1. trigonal Cd$_3$Zn$_3$S$_5$Se (P3m1): DFT-PBEsol Debye temperature Θ$_D$ from the average sound velocity 260.2 K
2. monoclinic ordered PbSe$_{0.5}$S$_{0.5}$ (C2/m): PET-OMAD-S (machine-learned potential) Debye temperature Θ$_D$ from the average sound velocity 189.5 K
3. Ti2Ir2BiSb (P-4m2): DFT-PBEsol Debye temperature Θ$_D$ from the average sound velocity 278.9 K
4. monoclinic BaSiS$_3$ (C2/m): DFT-PBEsol Debye temperature Θ$_D$ from the average sound velocity 235.5 K
5. tetragonal CdPbTe$_2$ (P4/mmm): DFT (r2SCAN) Debye temperature Θ$_D$ from the average sound velocity 183.5 K
6. hexagonal PbHOBr (P6$_3$mc): DFT-PBEsol Debye temperature Θ$_D$ from the average sound velocity 169.7 K
7. trigonal Be$_3$Cd$_3$S$_5$Se (P3m1): DFT-PBEsol Debye temperature Θ$_D$ from the average sound velocity 304.9 K
8. rhombohedral Lu$_2$YAlO$_6$ (R$\bar{3}$): DFT-PBEsol Debye temperature Θ$_D$ from the average sound velocity 449.1 K
9. tetragonal CsRbCaCl$_4$ (I4mm): DFT-PBEsol Debye temperature Θ$_D$ from the average sound velocity 167.4 K
10. Cu10AlZn3Ga2 (Amm2): PET-OMAD-S (machine-learned potential) Debye temperature Θ$_D$ from the average sound velocity 356.2 K
11. orthorhombic TiRhCu$_2$Ni$_2$ (Imm2), superlattice period 1 + 1: PET-OMat-S (machine-learned potential) Debye temperature Θ$_D$ from the average sound velocity 430.6 K
12. monoclinic CaZnF$_5$ (C2/c): DFT (r2SCAN) Debye temperature Θ$_D$ from the average sound velocity 374.1 K
13. trigonal RuInNaH6 (No. 149): DFT-PBEsol Debye temperature Θ$_D$ from the average sound velocity 300.4 K
14. trigonal VCrC (P3m1): hybrid DFT (HSE06) Debye temperature Θ$_D$ from the average sound velocity 773.9 K
15. Co2HfSiGe (I4mm), 1 + 1 superlattice: MACE-MPA-0 (machine-learned potential) Debye temperature Θ$_D$ from the average sound velocity 402.8 K
16. Ba2PtSe (P4/mmm): DFT-PBEsol Debye temperature Θ$_D$ from the average sound velocity 181.6 K
17. orthorhombic GeSi$_{11}$ (Pmm2): PET-OMAD-S (machine-learned potential) Debye temperature Θ$_D$ from the average sound velocity 528.9 K
18. trigonal Ca$_2$SnTe$_3$ (P$\bar{3}$m1): DFT-PBEsol Debye temperature Θ$_D$ from the average sound velocity 230.6 K
19. AgScS2 (P3m1): DFT-PBEsol Debye temperature Θ$_D$ from the average sound velocity 265.4 K
20. tetragonal LiSr$_2$AuO$_4$ (P4/mmm): DFT-PBEsol Debye temperature Θ$_D$ from the average sound velocity 378.2 K
21. tetragonal MgSc$_2$Ru (P4/mmm): DFT (LDA) Debye temperature Θ$_D$ from the average sound velocity 360.7 K